First-principles data

r2SCAN+rVV10 run on Sn5In6Ni6Co3Rb2 (space group R-3m) (remark: the magnetic order is undecided) finished: magnetic moment = 5.17 μB/formula unit
WC run on CuMnYP2 (space group I-4m2) (remark: not the ground state) finished: magnetic moment = 1.74 μB/formula unit
r2SCAN meta-GGA run on Ga4Nb2Zr3 (space group P6_3/mcm) finished: magnetic moment = 0.00 μB/formula unit
DFT (PBEsol) run on HfFe2BaO6 (space group P4/mmm) (remark: doubtful; another spin order may be lower) finished: magnetic moment = 4.26 μB/formula unit
r2SCAN meta-GGA run on Cd2K2GeAs (space group P4mm) finished: magnetic moment = 0.00 μB/formula unit
r2SCAN meta-GGA run on cubic Laves phase LuCo2 (space group Fd-3m) finished: magnetic moment = 2.18 μB/formula unit
DFT (PBE) run on O'3-NaNiO2 (space group C2/m) finished: magnetic moment = 0.00 μB/formula unit
DFT (PBEsol) run on SrPbCrReO6 (space group F-43m) (remark: doubtful; another spin order may be lower) finished: magnetic moment = 1.0 μB/formula unit
DFT (PBEsol) run on Cu24AsSe6S5 (space group P1) finished: magnetic moment = 0.00 μB/formula unit
r2SCAN meta-GGA run on Pt3B (space group Imma) finished: magnetic moment = 0.00 μB/formula unit
rVV10 run on Mn2VTiS8 (space group P1) (remark: another spin order may be lower) finished: magnetic moment = 5.99 μB/formula unit
r2SCAN+U run on Mn2ZnO4 (space group I4_1/amd) finished: magnetic moment = 0.00 μB/formula unit
r2SCAN+rVV10 run on Bi7AgSb24Se48 (space group Cm) finished: magnetic moment = 0.00 μB/formula unit
DFT (PBE) run on ZnFeLa (space group Pm) (remark: another spin order may be lower) finished: magnetic moment = 1.12 μB/formula unit
r2SCAN meta-GGA run on OsWTi (space group I4mm) finished: magnetic moment = 0.00 μB/formula unit
r2SCAN meta-GGA run on Mn2CrGa (space group P4/mmm) finished: magnetic moment = 3.77 μB/formula unit
r2SCAN meta-GGA run on V2CoIr9 (space group P4/mmm) finished: magnetic moment = 0.00 μB/formula unit
r2SCAN meta-GGA run on Lu6NiCu5Si6 (space group P-62m) finished: magnetic moment = 0.00 μB/formula unit
r2SCAN meta-GGA run on LiRbTe (space group P4/nmm) finished: magnetic moment = 0.00 μB/formula unit
r2SCAN meta-GGA run on Be2Ta3Si (space group Pnma) finished: magnetic moment = 0.00 μB/formula unit
r2SCAN+D3(BJ) run on RuCuBr6 (space group C2/m) (remark: doubtful; other calculations of this phase find no net moment) finished: magnetic moment = 3.00 μB/formula unit
r2SCAN meta-GGA run on LiScZrAl3 (space group R-3m) (remark: the magnetic order is undecided) finished: magnetic moment = 1.40 μB/formula unit
r2SCAN meta-GGA run on SnCoNi2 (space group F-43m) (remark: another spin order may be lower) finished: magnetic moment = 2.10 μB/formula unit
r2SCAN meta-GGA run on VZrHf2N4 (space group Pmmm) (remark: another spin order may be lower) finished: magnetic moment = 2.14 μB/formula unit